Compound & Functional & Computed band gap [eV] \\
\hline
M'-lutetium tantalate & GW (G₀W₀@r²SCAN) & 6.3 \\